Computed values

When CuGeCl3 in R3, no. 146 is calculated with r2SCAN+rVV10, the volume of the unit cell (hexagonal axes, 15 atoms) is 407.4 Å³.
When Al2ZnCu3 in Imma, no. 74 is calculated with r²SCAN, the volume of the unit cell (24 atoms) is 304.8 Å³.
When AlIn31O48 in R3, no. 146 is calculated with r2SCANh, the volume of the unit cell (hexagonal axes) is 2995 Å³, the number of formula units Z is 3 and the volume per atom is 12.48 Å³.
When SnAgSc2 in Fm-3m, no. 225 is calculated with vdW-DF-cx, the volume of the unit cell is 331.1 Å³ and the number of atoms in the cell is 16.
We ran GGA-PBE on Ta10Ge3Si3 in Fmm2, no. 42 and found that its volume of the unit cell is 1053 Å³ and its number of formula units Z is 4.
When HfLa2MgO6 in R-3, no. 148 is calculated with GGA-PBEsol, the volume of the unit cell (hexagonal axes, 30 atoms) is 384.6 Å³ and the volume per atom is 12.82 Å³.
When Al2Cu5ZnCa4 in Amm2, no. 38 is calculated with HSE, the volume of the unit cell (24 atoms) is 460.5 Å³ and the volume per atom is 19.19 Å³.
We ran r²SCAN on LaIn3 in Pm-3m and found that its volume of the unit cell is 108.3 Å³ and its number of atoms in the cell is 4.